DFT results

1. CaCu2Al2 (I4/mmm), Ca 2p3/2 core level: HSE06 core-level binding energy referenced to the Fermi level 344.55 eV
2. CoPtO2 (R-3m), Pt 4f7/2 core level: r2SCAN+U core-level binding energy referenced to the Fermi level 71.80 eV
3. Ca₂Pd₃Ge (R-3m), Pd 3d5/2 core level: HSE06 core-level binding energy referenced to the Fermi level 334.36 eV
4. hexagonal WC, C 1s core level, reference: graphite, in space group 194: r2SCAN core-level binding energy referenced to the Fermi level 282.44 eV, core-level shift -1.96 eV, initial-state component of the XPS chemical shift -0.92 eV, relaxation contribution to the binding energy shift -1.05 eV